Calculated properties

compound & symmetry & case & functional & remark & result \\
\hline
Li3Se4 & #187 & gap: HSE06, wavelength: 193, period: 100, width: 30, height: 150 & Meep, on r2SCAN+D4 & - & wire-grid extinction ratio at 193 nm 33.7 dB; wire-grid transmittance at 193 nm 25 % \\
AgCuVO4 & #62 & - & Meep, on r2SCAN with the gap of HSE06 & - & wire-grid extinction ratio at 193 nm 35.6 dB; wire-grid transmittance at 193 nm 24 % \\
Ba3MgNb2O9 & P-3m1 & gap: HSE06, wavelength: 193, period: 100, width: 30, height: 150 & an index that was given by hand & with an index that was given by hand & wire-grid extinction ratio at 193 nm 59.5 dB; wire-grid transmittance at 193 nm 28 %; film's refractive index n at 193 nm 2.21; film's extinction coefficient k at 193 nm 1.18 \\
Ho4PbC3 & P63/mmc & - & Meep, on r2SCAN & - & wire-grid extinction ratio at 193 nm 18.5 dB; wire-grid transmittance at 193 nm 28 % \\
Sc3SbTe3 & #214 & - & Meep, on r2SCAN+rVV10 & - & wire-grid extinction ratio at 193 nm 20.1 dB; wire-grid transmittance at 193 nm 27 % \\